Q: What does hybrid DFT (HSE06) give for C8H7FO2 (P21/c)?
A: The theoretical smallest direct band-gap energy E_g,dir is 3.77 eV and the theoretical energy gap including spin-orbit interaction is 3.44 eV.